formula	symmetry	method	result
CaNi₃Ge₂	P6/mmm	r²SCAN	cell volume (Z = 1) 89.16 Å³; volume per atom 14.86 Å³
Ti₂Ga	P6₃/mmc	PET-OMat-S (machine-learned potential)	cell volume 97.20 Å³; number of formula units Z 2; volume per atom 16.20 Å³
Pt₃Si₄	C2/m	r²SCAN	cell volume 223.7 Å³; number of atoms in the cell 14
InAl2BP4	R3m	GFN1-xTB (tight binding)	cell volume (hexagonal axes, Z = 3) 488.4 Å³
NbW₃Se₈	Imm2	r²SCAN+D3(BJ)	cell volume (Z = 2) 500.3 Å³
Mg₃Fe₉Cr₄O₂₄	P1	r²SCAN	cell volume (40 atoms) 424.0 Å³
TaTi₄Tl₃	Cmmm	PET-OMat-S (machine-learned potential)	cell volume 305.9 Å³; number of formula units Z 2; volume per atom 19.12 Å³
Sn₆Ge₅Si	Cm	PW91	cell volume 725.2 Å³; number of formula units Z 2
B2 lead telluride	-	r²SCAN+rVV10	cell volume 62.10 Å³; number of atoms in the cell 2; volume per atom 31.05 Å³
CdIn2SnN4	I-42m	r²SCAN+rVV10	cell volume 247.5 Å³; number of atoms in the cell 16
Ti₆Ge₂Ta	P6̄2m	HISS+SOC	cell volume 151.5 Å³; number of formula units Z 1
CsAgBrF	P6₃mc	r²SCAN+rVV10	cell volume 235.1 Å³; number of formula units Z 2
GdNpO₄	P4/mmm	r²SCAN	cell volume 77.04 Å³; number of formula units Z 1
W₃Mo₃Al₂C₄	P3m1	r²SCAN	cell volume 148.5 Å³; number of atoms in the cell 12
RuBe₂Al	Fm3̄m	GGA-PBEsol	cell volume (Z = 4) 171.8 Å³
Ba₂CoSbO₆	P6̄m2	r²SCAN+U	cell volume (20 atoms) 274.4 Å³
Ga2Al3N5	I4/mmm	r²SCAN	cell volume 174.3 Å³; number of formula units Z 2
Th₇Hg₃	P6₃mc	DFT-LDA	cell volume (Z = 2) 578.4 Å³
Hf₂Zr₃CN₄	I4mm	PET-OMat-S (machine-learned potential)	cell volume (Z = 2) 242.7 Å³
MoPtTe₄	P3̄m1	rVV10	cell volume (Z = 1) 162.4 Å³
NaLi₂NbSe₄	I4̄2m	r²SCAN+rVV10	cell volume 1340 Å³; number of atoms in the cell 64
K₂Ga₄O₇	P3̄1m	r²SCAN+rVV10	cell volume 153.7 Å³; number of atoms in the cell 13
ZrVNiB₆	Pmma	r²SCAN	cell volume 153.0 Å³; number of formula units Z 2
Sc2AlN3	Pmmm	PET-OMat-S (machine-learned potential)	cell volume (Z = 2) 127.7 Å³